First-principles data

Fe3Si (space group I4/mmm); DFT-PBEsol; volume of the conventional unit cell: 84.51 Å³; number of formula units Z: 2
B1 Cu3 Se3 (space group R3, no. 146); DFT (r2SCAN); volume of the conventional unit cell (hexagonal axes): 397.7 Å³; number of formula units Z: 3
Sn2SSe (space group R-3m); DFT-PBEsol; volume of the conventional unit cell (hexagonal axes): 1198 Å³; number of formula units Z: 12; volume per atom: 24.95 Å³
TiFeIrAl (space group F-43m); DFT-PBEsol; volume of the conventional unit cell: 207.4 Å³; number of atoms in the cell: 16
Al6 F19 (space group P1, no. 1); DFT (r2SCAN); volume of the conventional unit cell (Z = 2): 563.0 Å³
T′-La2PdO4 (space group I4/mmm); PET-OMat-S (machine-learned potential); volume of the conventional unit cell (Z = 2): 211.5 Å³
Cd3 Pb1 S2 Te2 (space group R3m, no. 160); r2SCAN+rVV10; volume of the conventional unit cell (hexagonal axes): 755.6 Å³; number of formula units Z: 3
BaCu2BiSb (space group P4/nmm); r2SCAN+rVV10; volume of the conventional unit cell: 241.9 Å³; number of atoms in the cell: 10
Ca2 Cl1 P1 (space group R-3m, no. 166); DFT (r2SCAN); volume of the conventional unit cell (hexagonal axes, 12 atoms): 305.4 Å³
Cd1 O3 Zn2 (space group Cmc2_1, no. 36); DFT (r2SCAN); volume of the conventional unit cell: 315.1 Å³; number of formula units Z: 4; volume per atom: 13.13 Å³
Ag3 Ba2 K1 Te6 (space group Immm, no. 71); r2SCAN+rVV10; volume of the conventional unit cell (Z = 4): 1468 Å³
Ba3 F2 O5 Y2 (space group I4/mmm, no. 139); DFT (r2SCAN); volume of the conventional unit cell (Z = 2): 435.1 Å³
TiVO4 (space group C2/m); hybrid DFT (HSE06); volume of the conventional unit cell (24 atoms): 278.0 Å³
Co1 Ni2 Si6 (space group I4/mmm, no. 139); DFT-PBE; volume of the conventional unit cell: 236.2 Å³; number of atoms in the cell: 18
As1 B1 O3 (space group P2_12_12_1, no. 19); HSE06+D3; volume of the conventional unit cell: 255.6 Å³; number of formula units Z: 4
Fe1 Zn2 Zr6 (space group P-62m, no. 189); DFT-PBEsol; volume of the conventional unit cell (Z = 1): 170.6 Å³
As4 In2 Mg1 Sn1 (space group C2, no. 5); hybrid DFT (HSE06); volume of the conventional unit cell: 447.1 Å³; number of atoms in the cell: 16
Al1 B4 Cr3 (space group Pmmm, no. 47); DFT-PBEsol; volume of the conventional unit cell: 68.09 Å³; number of formula units Z: 1
Al1 In1 P2 (space group I-42d, no. 122); r2SCAN+rVV10; volume of the conventional unit cell: 364.0 Å³; number of formula units Z: 4; volume per atom: 22.75 Å³
CrB-type tantalum monoboride; DFT (LDA); volume of the conventional unit cell (Z = 4): 87.02 Å³; volume per atom: 10.88 Å³
PbB2O3F2 (space group Iba2); r2SCAN+rVV10; volume of the conventional unit cell (Z = 4): 337.3 Å³
Cs1 H2 Na1 Pd1 (space group R3m, no. 160); DFT (r2SCAN); volume of the conventional unit cell (hexagonal axes): 392.5 Å³; number of atoms in the cell: 15; volume per atom: 26.17 Å³
CsBaSrO6I (space group R3); DFT (r2SCAN) (remark: doubtful); volume of the conventional unit cell (hexagonal axes): 563.0 Å³; number of atoms in the cell: 30; volume per atom: 18.77 Å³
wolframite indium niobate; DFT-PBEsol; volume of the conventional unit cell (Z = 2): 144.5 Å³; volume per atom: 12.05 Å³